Computed values

DFT-r2SCAN gives VN (No. 109) (at 600 K) a size of cubic forces relative to harmonic forces in per cent for classical thermal motion of 13, a percentage contribution of four-phonon processes to the scattering of heat-carrying phonons of 4 and a 100 × κ_C/(κ_P + κ_C) of 1.
r²SCAN+rVV10 predicts that Ba₅Sb₂O₂ (No. 123) (at 300 K) has a size of cubic forces relative to harmonic forces in per cent for classical thermal motion of 19, a percentage contribution of four-phonon processes to the scattering of heat-carrying phonons of 16 and a 100 × κ_C/(κ_P + κ_C) of 18.
DFT-r2SCAN predicts that BaSi₆ON₈ (No. 44) (at 600 K) has a size of cubic forces relative to harmonic forces in per cent for classical thermal motion of 16, a percentage contribution of four-phonon processes to the scattering of heat-carrying phonons of 15 and a 100 × κ_C/(κ_P + κ_C) of 9.
r²SCAN+rVV10 predicts that CsCl-type CsI (Pm-3m) (at 300 K) has a size of cubic forces relative to harmonic forces in per cent for classical thermal motion of 29, a percentage contribution of four-phonon processes to the scattering of heat-carrying phonons of 38 and a 100 × κ_C/(κ_P + κ_C) of 3.
r²SCAN+U gives NiSnO₃ (No. 148) (at 600 K) a size of cubic forces relative to harmonic forces in per cent for classical thermal motion of 20, a percentage contribution of four-phonon processes to the scattering of heat-carrying phonons of 8 and a 100 × κ_C/(κ_P + κ_C) of 7.
DFT-r2SCAN predicts that Ta₂Co₂AlSb (No. 122) (at 600 K) has a size of cubic forces relative to harmonic forces in per cent for classical thermal motion of 15, a percentage contribution of four-phonon processes to the scattering of heat-carrying phonons of 3 and a 100 × κ_C/(κ_P + κ_C) of 3.
DFT-r2SCAN gives Dy₂HfS₅ (No. 62) (at 600 K) a size of cubic forces relative to harmonic forces in per cent for classical thermal motion of 22, a percentage contribution of four-phonon processes to the scattering of heat-carrying phonons of 7 and a 100 × κ_C/(κ_P + κ_C) of 19.
r²SCAN+U predicts that Cu₂NiO₃ (No. 59) (at 300 K) has a size of cubic forces relative to harmonic forces in per cent for classical thermal motion of 20, a percentage contribution of four-phonon processes to the scattering of heat-carrying phonons of 6 and a 100 × κ_C/(κ_P + κ_C) of 2.
DFT-r2SCAN gives NiPdSi2 (P21/m) (at 600 K) a size of cubic forces relative to harmonic forces in per cent for classical thermal motion of 26, a percentage contribution of four-phonon processes to the scattering of heat-carrying phonons of 8 and a 100 × κ_C/(κ_P + κ_C) of 7.
r²SCAN+rVV10 predicts that GdUH₂I₄ (No. 187) (at 600 K) has a size of cubic forces relative to harmonic forces in per cent for classical thermal motion of 27, a percentage contribution of four-phonon processes to the scattering of heat-carrying phonons of 14 and a 100 × κ_C/(κ_P + κ_C) of 2.
r²SCAN+U gives YCrSeO₆ (No. 163) (at 300 K) a size of cubic forces relative to harmonic forces in per cent for classical thermal motion of 12, a percentage contribution of four-phonon processes to the scattering of heat-carrying phonons of 4 and a 100 × κ_C/(κ_P + κ_C) of 3.
r²SCAN+U predicts that NiIrF6 (R-3) (at 600 K) has a size of cubic forces relative to harmonic forces in per cent for classical thermal motion of 25, a percentage contribution of four-phonon processes to the scattering of heat-carrying phonons of 16 and a 100 × κ_C/(κ_P + κ_C) of 10.
r²SCAN+U predicts that Ba₂MnO₄ (No. 139) (at 600 K) has a size of cubic forces relative to harmonic forces in per cent for classical thermal motion of 22, a percentage contribution of four-phonon processes to the scattering of heat-carrying phonons of 11 and a 100 × κ_C/(κ_P + κ_C) of 16.
DFT-r2SCAN predicts that Ca5P8 (C2/m) (at 300 K) has a size of cubic forces relative to harmonic forces in per cent for classical thermal motion of 18, a percentage contribution of four-phonon processes to the scattering of heat-carrying phonons of 9 and a 100 × κ_C/(κ_P + κ_C) of 5.
DFT-r2SCAN predicts that Sr₂TcO₄ (No. 139) (at 300 K) has a size of cubic forces relative to harmonic forces in per cent for classical thermal motion of 15, a percentage contribution of four-phonon processes to the scattering of heat-carrying phonons of 14 and a 100 × κ_C/(κ_P + κ_C) of 6.
r²SCAN+rVV10 predicts that Cs₂CaEuBi₂ (No. 115) (at 300 K) has a size of cubic forces relative to harmonic forces in per cent for classical thermal motion of 22, a percentage contribution of four-phonon processes to the scattering of heat-carrying phonons of 15 and a 100 × κ_C/(κ_P + κ_C) of 3.